| Formula | Space group | System | Functional | Remark | Computed band gap [eV] | lab value |
|---|---|---|---|---|---|---|
| monoclinic Sb2O2(SO4) | C2/c, #15 | - | hybrid DFT (HSE06) | - | 4.92 | - |
| α-TiNBr | - | two-dimensional crystal, layer count 2 | hybrid DFT (HSE06) | - | 1.55 | - |
| Ta5Al3B | P63/mcm | - | DFT (PBE) | - | 0.00 | - |
| orthorhombic CsGaTeS | Immm, #71 | - | hybrid DFT (HSE06) | - | 2.15 | - |
| orthorhombic CsNdMo2O8 | Pccm, #49 | - | r2SCAN+rVV10 | 4f levels left out | 3.98 | - |
| trigonal BaMg2Sb2 | P-3m1, #164 | lattice parameters set to BaMg2Bi2 values | DFT (PBEsol) | - | 0.84 | - |
| monoclinic InGa5N6 | Cm, #8 | uniaxial [001] strain of +1% | GLLB-SC | - | 2.16 | - |
| rhombohedral ScGaN2 | R-3m, #166 | (0001) plane strained biaxially by +1% | HSEsol | - | 2.60 | - |
| tetragonal LaCuPO | P4/nmm, #129 | - | DFT (r2SCAN) | - | 0.00 | - |
| BaThN2 | P63/mmc | - | DFT (r2SCAN) | - | 0.67 | - |
| tetragonal RbS2 | I4/mmm, #139 | - | PBE+D3 | - | 0.00 | - |
| LiInS2 | Pm | - | an optimally tuned hybrid with spin-orbit coupling | - | 3.23 | LiInS2 (orthorhombic, Pna21): band gap 3.57 eV (direct) |